r2SCAN gives BaGa4O7 [Pmn21, No. 31] an ε_inf of 3.28, an ionic dielectric constant of 9.38, a refractive index n of 1.81, a refractive index anisotropy (Δn) of 0.012, a R (below Eg) of 0.083 and an electronic polarizability αe of 17.6 Å³ per formula unit.
r2SCAN predicts that Nb2V3Ga [R-3m, No. 166] has an interband ε2 averaged over 800–2500 nm of 54.
PBEsol predicts that LiCuZn2 [Immm, No. 71] has an atomic volume of 12.6 Å³ per atom.
r2SCAN+rVV10 predicts that R-3m YOF(0001) on graphene (remark: an idealized interface; this method failed its lab check) has a relaxed-ion inverse interface capacitance of 10.4 m²/F and a relaxed-ion EOT penalty of 3.6 Å.
LAK gives the (010) MgPb2Sn2Se5 surface [Imm2, No. 44] (12.0 Å film) a computed energy gap of 1.16 eV.
r2SCAN gives LaCr3Sn [Pmma, No. 51] a formation enthalpy of -0.28 eV per atom.
r2SCAN shifted to the HSE06 gap gives K2Ag(CO3)2 [C2/m, No. 12] a refractive index nb at 589 nm of 1.89, a refractive index at 589 nm in a direction 4° from the a axis of 1.64 and a principal refractive index at 589 nm (axis nearly normal to the ab plane) of 1.88.
r2SCAN gives substitutional Ga on the Hf site neighboring substitutional Si on the Hf site in ordered Hf0.5Zr0.5O2 [Pc, No. 7] (an ordered alloy) (remark: some electrons of Ga_Hf–Si_Hf(-3) may be the host's own) a (3-/-) CTL above the VBM of 4.36 eV.
HSE06 gives NbOIBrCl [C2] a computed direct band gap of 2.10 eV, a computed band-gap energy (incl. SOC) of 1.98 eV and a computed Eg^dir (with SOC) of 1.98 eV.
LDA predicts that ZrTiZn [I4mm, No. 107] has an electronic DOS in a window of about ±0.2 eV centered on the Fermi energy of 1.160 states/eV per atom and a mean Fermi speed of 2.803 10⁵ m/s.
r2SCAN+rVV10 predicts that Cd3(C4O4)2(OH)2 [C2/m, No. 12] has a hole effective mass along the b axis of 0.93 mₑ and a [101] hole mass of 2.0 mₑ.
r2SCAN predicts that ordered CsHg0.5Zn0.5F3 [Fm-3m, No. 225] has a mean Bader basin volume V_Bader of Cs of 30.1 Å3, a mean Bader basin volume V_Bader of Hg of 17.6 Å3, a mean Bader basin volume V_Bader of Zn of 8.6 Å3 and a mean Bader basin volume V_Bader of F of 13.7 Å3.